Simulation summary

| compound | symmetry | method | magnetic moment per formula unit [μB] |
|---|---|---|---|
| orthorhombic Al₂CO | Pmc2₁ | SCAN | 0.00 |
| monoclinic RuRhS₄ | P2₁/c | DFT (r2SCAN) | 0.00 |